Simulation summary

HSE06 gives tetragonal Cu2 Ge1 P1 Y1 [#107] an energy of formation of -0.63 eV/atom.

r²SCAN predicts that cubic Co1 Mn1 Nb1 Ru1 [#216] has a colour CIELAB (L*) of 79, a colour CIELAB (a*) of 1, a colour CIELAB (b*) of -5 and a colour CIELAB (C*) of 5.

r2SCAN + spin-orbit coupling gives wurtzite InP [#186] a undoped conductivity over relaxation time (a, 600 K) of 5.4e-05 ×10¹⁸ per Ω m s, a undoped conductivity over relaxation time (a, 900 K) of 0.0040 ×10¹⁸ per Ω m s, a undoped conductivity over relaxation time (c, 600 K) of 6.1e-05 ×10¹⁸ per Ω m s and a undoped conductivity over relaxation time (c, 900 K) of 0.0047 ×10¹⁸ per Ω m s.

PET-OMat-S (machine-learned potential) gives Ti2BN [Cmcm] (+1.5% shear strain between [100] and [010]) an energy relative to the unstrained cell of 0.928 meV/atom and a shear stress of 2.030 GPa.

r2SCAN+U gives trigonal Ba3 Bi1 Fe2 O8 [#164] (remark: has imaginary modes; without LO-TO splitting) a top optical phonon of 731 cm-1.

DD-RSH-CAM predicts that C6H18B3Cl6N3Pb3 [R3c] has a calculated band gap of 5.89 eV.

optB88-vdW predicts that 3R-NbSe$_2$ (under uniaxial strain of -0.5% in the [11$\bar{2}$0] direction) has a density of states within about 0.2 eV of the Fermi level of 0.982 states/eV per atom, a mean Fermi velocity of 2.200 10⁵ m/s, an energy relative to the unstrained cell of 0.190 meV/atom and a uniaxial stress, positive in tension of -0.609 GPa.

r²SCAN gives monoclinic Ca1 F4 Na1 [#12] a calculated least direct gap of 1.31 eV.

r²SCAN gives BaMg2Zn [R3m] a states at the Fermi level per eV per atom of its element (Ba 5d) of 1.18 and a states at the Fermi level per eV per atom of its element (Zn 3d) of 0.004.

r²SCAN predicts that tetragonal In6 Ir1 Sr1 [#123] has a states at the Fermi level of 0.32 per eV per atom.

r²SCAN gives LaZnSbO [P4/nmm] an energy of formation of -1.95 eV/atom.

r²SCAN predicts that KZn4Sb3O12 [R3] has a hole mass (in the ab plane) of 6.9 m_e and a hole mass (along c) of 15 m_e.